First-principles data

tetragonal Ni₁₂PbSn₃ [P4/mmm] by DFT (PBE) → cell volume 209.6 Å³, number of atoms in the cell 16
monoclinic BaZr₂O₅ [C2/m] by SevenNet-0+D3(BJ) (machine-learned potential) → cell volume (48 atoms) 743.7 Å³, volume per atom 15.49 Å³
monoclinic Ge₆SSe₂Te₃ [C2/m] by PET-MAD-S 1.6 (machine-learned potential) → cell volume 578.5 Å³, number of formula units Z 2
monoclinic Rb₂GeSe₃ [C2/m] by DFT (r2SCAN) → cell volume 838.6 Å³, number of atoms in the cell 24
rhombohedral LiCu₂FeAl₂O₆ [R-3m] by r2SCAN+U → cell volume (hexagonal axes, Z = 3) 349.9 Å³
Mg4ZnS5 [I4/m] by DFT (r2SCAN) → cell volume 345.4 Å³, number of atoms in the cell 20
orthorhombic HfCoB₄ [Cmmm] by DFT (r2SCAN) → cell volume 205.4 Å³, number of formula units Z 4
tetragonal KNa₂CoO₄ [I-42m] by DFT (r2SCAN) → cell volume (Z = 2) 232.6 Å³, volume per atom 14.54 Å³
wurtzite CdS [P6₃mc] by r2SCAN+D3(BJ)-ATM → cell volume 100.4 Å³, number of formula units Z 2, volume per atom 25.10 Å³
tetragonal GeZrSi₂O₈ [I-4m2] by DFT (PBEsol) → cell volume 245.3 Å³, number of atoms in the cell 24, volume per atom 10.22 Å³
ZnN6 [C2] by PET-MAD-S 1.6 (machine-learned potential) → cell volume 402.9 Å³, number of atoms in the cell 28
Ti2PdCu [I4/mmm] by DFT (r2SCAN) → cell volume 118.3 Å³, number of atoms in the cell 8